BaMn2Sb2 (I4/mmm, #139) by GGA-PBE (remark: not the ground state) => total spin moment 7.03 μB per formula unit
Te3SeO8 (P21, #4) by r2SCAN+rVV10 => magnetic moment 0.00 μB/formula unit
SrCa2CuSi2O8 (P-3m1, #164) by r²SCAN (remark: another spin order may be lower) => net moment 1.00 μB/formula unit
Ca2Ni3O8 (C2/m, #12) by r2SCAN+U => net magnetic moment per f.u. 0.00 Bohr magnetons
VPtSe4 (C2/m) by r2SCAN+D3(BJ) (remark: another spin order may be lower) => net magnetic moment 1.00 μB per formula unit
Sr2MoOS3 (P-1, #2) by r²SCAN (remark: the magnetic order is undecided) => net moment per formula unit 0.31 μB
Nb6AuAl (Pm-3, #200) by r²SCAN (remark: the magnetic order is undecided) => total magnetic moment per formula unit 1.90 μB
Fe3Co (P4/mmm, #123) by r²SCAN => net magnetic moment 9.77 μB/formula unit
AgAuMn2F6 (P-1, #2) by PBE+U => magnetic moment per formula unit 0.00 μB
Ho3GaO6 (Cmc21, #36) by r²SCAN (remark: 4f moments left out) => total magnetic moment 0.00 μB per formula unit
Tc3GaAl2Si3 (Pmmn) by HSEsol => total spin moment per formula unit 0.00 μB
Ni3Ga2GeSi3 (Cm, #8) by r²SCAN => net moment 0.00 μB/formula unit